Computed values

Task: estimate the r2SCAN+rVV10 and r2SCAN result for BSe (P-3m1).
Answer: frequency of the strongest IR mode 547 1/cm, infrared intensity I_IR of the strongest IR-active phonon 239 km/mol, sum of infrared (IR) band intensities 241 km/mol and highest LO frequency of the IR-active modes 606 1/cm

Q: What does r2SCAN+rVV10 and r2SCAN give for orthorhombic Ba₂InSbTe₅ (Pnma)?
A: The frequency of the strongest IR mode is 39 1/cm, the infrared intensity I_IR of the strongest IR-active phonon is 539 km/mol, the sum of infrared (IR) band intensities is 2038 km/mol and the highest LO frequency of the IR-active modes is 188 1/cm.

Q: What does r2SCAN+rVV10 and r2SCAN give for monoclinic CaSeO₄·2H₂O (C2/c)?
A: The frequency of the strongest IR mode is 3575 1/cm, the infrared intensity I_IR of the strongest IR-active phonon is 3008 km/mol, the sum of infrared (IR) band intensities is 9170 km/mol and the highest LO frequency of the IR-active modes is 3642 1/cm.

Q: What does r2SCAN+rVV10 and r2SCAN give for monoclinic CaBiBS₄ (C2/m)?
A: The frequency of the strongest IR mode is 888 1/cm, the infrared intensity I_IR of the strongest IR-active phonon is 1242 km/mol, the sum of infrared (IR) band intensities is 3387 km/mol and the highest LO frequency of the IR-active modes is 917 1/cm.

Q: What does r2SCAN and HSE06 give for rhombohedral AgRuO₃ (R3̄c)?
A: The frequency of the strongest IR mode is 439 1/cm, the infrared intensity I_IR of the strongest IR-active phonon is 4539 km/mol, the sum of infrared (IR) band intensities is 7410 km/mol and the highest LO frequency of the IR-active modes is 673 1/cm.

Task: estimate the r²SCAN result for orthorhombic RbSc₃F₁₀ (Pmma).
Answer: frequency of the strongest IR mode 384 1/cm, infrared intensity I_IR of the strongest IR-active phonon 1128 km/mol, sum of infrared (IR) band intensities 6016 km/mol and highest LO frequency of the IR-active modes 649 1/cm

Task: estimate the r2SCAN+U and HSE06 result for orthorhombic Fe₂WO₆ (Pbcn).
Answer: frequency of the strongest IR mode 256 1/cm, infrared intensity I_IR of the strongest IR-active phonon 2339 km/mol, sum of infrared (IR) band intensities 14756 km/mol and highest LO frequency of the IR-active modes 839 1/cm

Task: estimate the r²SCAN result for zircon-type PrVO₄.
Answer: frequency of the strongest IR mode 785 1/cm, infrared intensity I_IR of the strongest IR-active phonon 2777 km/mol, sum of infrared (IR) band intensities 5755 km/mol and highest LO frequency of the IR-active modes 951 1/cm

Q: What does r2SCAN+U+rVV10 and HSE06 give for tetragonal WOI₃ (P4₂/mnm)?
A: The frequency of the strongest IR mode is 484 1/cm, the infrared intensity I_IR of the strongest IR-active phonon is 7100 km/mol, the sum of infrared (IR) band intensities is 7670 km/mol and the highest LO frequency of the IR-active modes is 696 1/cm.

Task: estimate the r²SCAN result for orthorhombic Sr₃Ga₂N₄ (Pnna).
Answer: frequency of the strongest IR mode 398 1/cm, infrared intensity I_IR of the strongest IR-active phonon 1673 km/mol, sum of infrared (IR) band intensities 8262 km/mol and highest LO frequency of the IR-active modes 647 1/cm

Task: estimate the r²SCAN result for YScCF2 (P3m1).
Answer: frequency of the strongest IR mode 394 1/cm, infrared intensity I_IR of the strongest IR-active phonon 2728 km/mol, sum of infrared (IR) band intensities 5979 km/mol and highest LO frequency of the IR-active modes 628 1/cm

Task: estimate the r2SCAN and HSE06 result for Ba2LuRuO6 (Fm-3m).
Answer: frequency of the strongest IR mode 533 1/cm, infrared intensity I_IR of the strongest IR-active phonon 6501 km/mol, sum of infrared (IR) band intensities 12844 km/mol and highest LO frequency of the IR-active modes 715 1/cm